When trigonal potassium lithium chromium bromide K2LiCrBr6 (P-3m1) is calculated with r2SCAN+rVV10, the unit cell volume is 283.3 Å³, the number of formula units Z is 1 and the volume per atom is 28.33 Å³. We ran PBEsol on MgZn2-type TiZn2 and found that its unit cell volume (Z = 4) is 173.2 Å³. When cubic tantalum nickel silicide Ta3Ni2Si (Fd-3m) is calculated with r2SCAN, the unit cell volume (96 atoms) is 1374 Å³. When monoclinic hafnium zirconium nitride Hf2ZrN2 (P2/m) is calculated with PET-MAD-S 1.6 (machine-learned potential), the unit cell volume is 141.1 Å³ and the number of atoms in the cell is 10. We ran PBE on orthorhombic yttrium rhenium ruthenium silicide YReRu2Si2 (Cmmm) and found that its unit cell volume is 196.8 Å³, its number of formula units Z is 2 and its volume per atom is 16.40 Å³. When tetragonal lead(IV) sulfide (P42/nmc) is calculated with HSE06+D3, the unit cell volume (Z = 2) is 153.0 Å³. When CaIn (Pm-3m) is calculated with LDA, the unit cell volume is 52.05 Å³ and the number of formula units Z is 1. When tetragonal EuMn4Al8 intermetallic (I4/mmm) is calculated with r2SCAN, the unit cell volume (26 atoms) is 415.2 Å³. When Ca2Pd3Ga (R-3m) is calculated with PBEsol, the unit cell volume (hexagonal axes) is 329.4 Å³, the number of atoms in the cell is 18 and the volume per atom is 18.30 Å³. We ran PBEsol on orthorhombic iridium diselenide (Pnma) and found that its unit cell volume is 465.8 Å³, its number of formula units Z is 8 and its volume per atom is 19.41 Å³. When Au5Cu3Ni (Fmm2) is calculated with SevenNet-0 (machine-learned potential), the unit cell volume is 551.1 Å³ and the number of formula units Z is 4. We ran PET-OMAD-S (machine-learned potential) on rhombohedral HgCd6S3Se4 (R3m) and found that its unit cell volume (hexagonal axes) is 893.9 Å³ and its number of atoms in the cell is 42. We ran HSE06 on indium arsenide and found that its unit cell volume is 228.0 Å³, its number of atoms in the cell is 8 and its volume per atom is 28.50 Å³. When orthorhombic Ga3PAs2 (Imm2) is calculated with LDA, the unit cell volume (Z = 2) is 253.4 Å³ and the volume per atom is 21.12 Å³. We ran r2SCAN on cubic Li9NTe3 (Pm-3m) and found that its unit cell volume is 223.9 Å³ and its number of atoms in the cell is 13. When triclinic C6H14P4O4Te2 (P-1) is calculated with r2SCAN+D3(BJ), the unit cell volume is 406.0 Å³, the number of atoms in the cell is 30 and the volume per atom is 13.53 Å³.